Calculated properties

Within r²SCAN+rVV10, amorphous SiAsSe (atomic ratio Si:As:Se = 20:44:36) (remark: a learned potential made the glass; this method failed its lab check; its conductivities tend to be low) is found to have an AF thermal conductivity at 600 K of 0.147 W/(m K).

monoclinic C12H12CoO6 in P21/c was studied in r²SCAN+rVV10, where its elastic constant C11 equals 121 GPa, its elastic constant C12 equals 37.3 GPa, its elastic constant C13 equals 38.2 GPa, its elastic constant C22 equals 36.3 GPa, its elastic constant C23 equals 25.3 GPa and its elastic constant C33 equals 37.3 GPa.

A Bi_Si center in β-cristobalite SiO2 in I-42d (25% Bi doping) was studied in PBEsol+SOC, where its net μ_spin per cell equals 1 μB, its largest local spin magnetic moment μ_spin equals 0.269 μB and its maximum absolute local orbital moment equals 0.002 μB.

CrP2O6 in C2/c was studied in r²SCAN+U, where its formation energy per atom equals -2.3 eV per atom.